First-principles data

OFR2 gives Mn3Fe2 (space group P4/mmm, #123) (remark: doubtful; another spin order may be lower) a total spin moment per formula unit of 7.08 μB. GGA-PBEsol gives ZnCo3Ge2 (space group P6/mmm) (remark: other calculations of this phase find no net moment) a total spin moment per formula unit of 1.02 μB. DFT-LDA gives Ca2MnI6 (space group P-31m, #162) (remark: another spin order may be lower) a total spin moment per formula unit of 5.00 μB. PBEsol+SOC gives Fe3N2 (space group I4/mmm, #139) (remark: another spin order may be lower) a total spin moment per formula unit of 5.62 μB. r²SCAN predicts that FeInO3 (space group C2/m, #12) has a total spin moment per formula unit of 0.00 μB. r²SCAN-L predicts that MnFe2PtNi2 (space group C2/m, #12) (remark: another spin order may be lower) has a total spin moment per formula unit of 10.48 μB. r²SCAN predicts that Y4Sb2O (space group I4/mmm, #139) has a total spin moment per formula unit of 0.00 μB. r²SCAN gives NiSc7S6 (space group R-3, #148) a total spin moment per formula unit of 0.00 μB.